r2SCAN predicts that BaLaNi2Bi2 in P-3m1 has a cell volume V (6 atoms) of 164.4 Å³.
MACE-MPA-0 (machine-learned potential) predicts that orthorhombic LaYC₄ in Cmmm has a unit cell volume (Z = 2) of 188.7 Å³.
PET-OMat-S (machine-learned potential) gives cubic LiNbRhTl in F4̄3m a unit-cell volume (Z = 4) of 263.0 Å³.
PBEsol gives NbWAl2Rh2 in Imm2 a volume of the conventional unit cell of 175.1 Å³ and a number of atoms in the cell of 12.